{"compound": "triclinic C8H9CuN5O3S", "space_group": "P-1", "method": "r²SCAN+rVV10", "field gradient Vzz (Cu) [×10²¹ V/m²]": -6.98, "field gradient's asymmetry (Cu)": 0.34, "quadrupole coupling size (Cu) [MHz]": 37.2, "highest NQR line (Cu) [MHz]": 18.9, "field gradient Vzz (S) [×10²¹ V/m²]": 18.5, "field gradient's asymmetry (S)": 0.15}